DFT results

According to DFT (r2SCAN), CaNb2Ru3 (P4/mmm) has a conventional cell volume of 103.4 Å³ and a number of atoms in the cell of 6.
At the DFT (LDA) level, TlCdFBr2 (P21/m) shows a conventional cell volume (10 atoms) of 248.3 Å³.